Ba2Pt6InGe (barium platinum indium germanide) (space group C2/m) was studied in r²SCAN, where its shear modulus equals 32.9 GPa, its Young's modulus equals 88.5 GPa, its Poisson ratio equals 0.34, its density equals 11.8 g/cm³, its hydrostatic bulk modulus equals 93.1 GPa and its universal anisotropy index equals 0.25. Within r²SCAN, intermetallic La2MgZn4Al3 (space group P-4m2) is found to have an electrons per atom (filled shells, La 5d) of 2.6, a band centre from the Fermi level (filled shells, La 5d) of -1.83 eV, an electrons per atom (filled shells, La 4f) of 0.1, a band centre from the Fermi level (filled shells, La 4f) of -1.41 eV, an electrons per atom (filled shells, Zn 3d) of 9.9 and a band centre from the Fermi level (filled shells, Zn 3d) of -7.39 eV. Ag2Al2Se3S (space group C2) was studied in r²SCAN, where its largest Pockels coefficient equals 2.40 pm/V, its largest n3r equals 34.7 pm/V and its largest n3r over the permittivity along the field equals 4.12 pm/V. BiTi2O5 (space group P-1) was studied in r2SCAN+U+rVV10, where its net magnetic moment equals 0.00 μB per atom.